K$_2$Sr$_2$STe$_2$ (Immm) / GGA-PBEsol / hole effective mass (harmonic mean over directions) 0.442 m₀ / isotropic shear modulus μ (Hill approximation) 9.98 GPa / modulus of elasticity (Hill average) 26.19 GPa / maximum zone-centre vibrational frequency of the computational cell 267.8 cm-1 / Poisson's ratio (Hill) 0.312 / polycrystalline longitudinal sound velocity 3.169 km s⁻¹
FeWN$_2$ (P6$_3$/mmc) / r²SCAN / maximum local spin magnetic moment μ$_{spin}$ within a sphere 3.36 Bohr magnetons / splitting between spin-up and spin-down bands averaged over the top 1 eV of filled states 0.031 eV / average spin splitting within 1 eV above the conduction band minimum 0.011 eV / largest transport spin polarization 0.0 % / energy difference E$_{non}$-AM − E$_{AM}$ between the most stable non-altermagnetic and altermagnetic orders 17 meV per magnetic atom
MgGa$_2$O$_4$ (R3m) / r²SCAN / bulk/shear modulus ratio 2.09 / speed of sound (longitudinal) 7.62 km s⁻¹ / transverse acoustic velocity 4.12 km s⁻¹ / mean sound speed 4.59 km s⁻¹ / Debye temperature θ$_D$ 630 K / κ$_L$,min 1.9 W/(m K)
CoPtGe (F$\bar{4}$3m) / LDA / mean atomic volume 14.4 Å3/atom
SrZrSi$_2$O$_7$ (C2) / r²SCAN / ∂E$_g$/∂p 46.5 meV/GPa / calculated change in band gap per unit volumetric strain -6.32 eV / calculated volume deformation potential of the minimum direct band gap -5.88 eV / B 136 GPa
Ba$_2$MnS$_3$ (Pnma) / r²SCAN / ΔE$_f$ -2.03 eV/atom
SrNi$_3$Si$_2$ (P6/mmm) / vdW-DF2 (remark: without LO-TO splitting) / highest Γ-point phonon frequency 287 cm-1
BaCa$_3$Mg$_4$Sb$_4$H$_4$ (I4mm) / vdW-DF2 / average electron effective mass 0.34 m₀
NaCuCrCl$_6$ (C2) / r²SCAN+U / V$_{zz}$(Na) -0.28 ×10²¹ V/m² / asymmetry parameter η of the Na EFG tensor 0.25 / magnitude of the Na quadrupole coupling constant 0.711 MHz / highest nuclear quadrupole resonance frequency of sodium 0.359 MHz / V$_{zz}$(Cu) -19.4 ×10²¹ V/m² / asymmetry parameter η of the Cu EFG tensor 0.02
SrZr(PO4)2 (P-3m1) / r²SCAN / magnitude of the Zr quadrupole coupling constant 23.5 MHz / highest nuclear quadrupole resonance frequency of zirconium 7.05 MHz / V$_{zz}$(P) -3.88 ×10²¹ V/m² / asymmetry parameter η of the P EFG tensor 0.00
germanium monosulfide (100) (Pnma) with a niobium carbide (100) (Fm$\bar{3}$m) overlayer / r²SCAN+rVV10 with HSE06 band edges (remark: this method failed a lab check: a barrier's change between two metals on one substrate) / n-type Schottky barrier height 0.34 eV / p-type Schottky barrier height 1.35 eV
Ge$_4$Te$_3$Se (R3m) / HSEsol, of the electrons alone, at long wavelengths / birefringence δ 0.553 / index of refraction (n) 5.951
CsGdS$_2$ (R$\bar{3}$m), Gd-155 Moessbauer spectrometry / r²SCAN+rVV10 / Gd Mössbauer isomer shift with respect to a source in SmPd$_3$ 0.51 mm/s / Gd quadrupole interaction eQV_zz 2.42 mm/s / V$_{zz}$(Gd) 5.50 ×10²¹ V/m² / asymmetry parameter η of the Gd EFG tensor 0.01
Ag$_2$TiInO$_4$ (C2/m) / MACE-MPA-0 (machine-learned potential) (remark: not the ground state) / Debye characteristic temperature from elastic data 278.1 K
O₀.₅₇₁₄In₀.₁₄₂₉Ga₀.₁₄₂₉Zn₀.₁₄₂₉ glass, interstitial carbon atom, site-averaged, E_F at VBM, referenced to graphite / r²SCAN (remark: the same calculation in HSE06 failed its lab check; a learned potential made the glass) / formation energy of the +2 charge state -0.95 eV / formation energy of the 0 charge state 3.04 eV / formation energy of the -2 charge state 8.29 eV
Sc$_4$MgIr$_2$Zn (R$\bar{3}$m) / r²SCAN / elastic stiffness constant C$_{11}$ 177 GPa / elastic stiffness constant C$_{12}$ 90.8 GPa / elastic stiffness constant C$_{13}$ 85.6 GPa / elastic stiffness constant C$_{33}$ 176 GPa / elastic stiffness constant C$_{44}$ 36.5 GPa / elastic stiffness constant C$_{14}$ -8.0 GPa
Ni₃ZnB (#194) / r²SCAN / ρλ product along the least favorable axis 12.8 ×10⁻¹⁶ Ω m²
SrAu$_6$In$_4$ (P$\bar{6}$) / r²SCAN / spectral extent of optical hyperbolicity 0.00 eV / absorptive part ε$_2$ of the interband dielectric function averaged from 800 to 2500 nm 59
AuSbSe (Pc) / r²SCAN+rVV10 / average electron effective mass 0.40 m₀
Ta2SiC (P63/mmc) / PET-MAD-S 1.6 (machine-learned potential) / ΔE$_f$ -0.62 eV/atom
LiBaAs (P-6m2) / r²SCAN with spin–orbit coupling (remark: The undoped crystal's own electrons and holes change the coefficient by 10 μV/K or more up to 10¹⁸ per cm³ at 900 K, and the second set's often at heavier doping and lower temperature too. Those values hang on the gap, and on giving electrons and holes the same relaxation time. r2SCAN usually makes a gap too narrow. HSE06 gives these bands a gap of 1.20 eV) / thermoelectric power of the undoped crystal parallel to the a axis at 600 K -265 uV/K / thermoelectric power of the undoped crystal parallel to the a axis at 900 K -111 uV/K / intrinsic Seebeck coefficient along the c axis at 600 K -55 uV/K / intrinsic Seebeck coefficient along the c axis at 900 K 43 uV/K
Ag$_2$PdSn (F$\bar{4}$3m) / r²SCAN / reflectance trough wavelength 570 nm / minimum reflectance of the dip 17 %
Zr₂ZnB₂ (#65) / r²SCAN / L* value 74 / CIE a* -1 / b* 2 / CIELAB chroma 3
AuAlI$_4$ (I$\bar{4}$) / r²SCAN+D3(BJ) / ΔE$_f$ -0.74 eV/atom